Task: estimate the r2SCAN+U+rVV10 result for Zn2MnBr8 (zinc manganese bromide) (space group C2/m).
Answer: electron effective mass 3.70 m_e

Q: What does r²SCAN give for Ca3HfTiMnO9 (space group P3m1) (remark: doubtful)?
A: The electron effective mass is 0.74 m_e.

Task: estimate the BLYP+D3(BJ) result for γ-Ge3N4 (space group Fd-3m) (-2.4% biaxial strain in the (110) plane).
Answer: electron effective mass 0.25 m_e

Q: What does r2SCAN+U+rVV10 give for BaMnO2I (space group Cmcm)?
A: The electron effective mass is 2.60 m_e.

Experimentally, As2Se3 (phase not stated) has an electron mass of 0.36 m_e.
Q: What does r2SCAN+rVV10 give for As2Se3 (arsenic selenide) (space group R-3m)?
A: The electron effective mass is 0.16 m_e.

Task: estimate the r²SCAN result for Cd(HF)(AsF6)2 (space group P21/c).
Answer: electron effective mass 0.74 m_e

Task: estimate the r2SCAN+rVV10 result for Rb2MgPu2S6 (space group C2/m).
Answer: electron effective mass 14.00 m_e

Task: estimate the rev-vdW-DF2 result for Pb3Sb2O8 (space group C2/m) (biaxially strained by +1.5% in the (001) plane).
Answer: electron effective mass 0.37 m_e

Task: estimate the HSE06 result for GaAl3P3As (space group Pm).
Answer: electron effective mass 0.33 m_e

Task: estimate the r²SCAN result for Li3BP2O8 (space group P-1).
Answer: electron effective mass 0.62 m_e

Task: estimate the r2SCAN+U result for Ba2CoSbO6 (space group I4/mmm).
Answer: electron effective mass 8.60 m_e

Task: estimate the rev-vdW-DF2 result for Cs2Y2S3Te (space group P3m1).
Answer: electron effective mass 0.50 m_e